First-principles data

- tetragonal CoTaTi$_{2}$ (space group P4/mmm, tetragonal): DFT-r2SCAN average net Bader charge per Ti atom 1.13 e, average net Bader charge per Ta atom -0.87 e, average net Bader charge per Co atom -1.39 e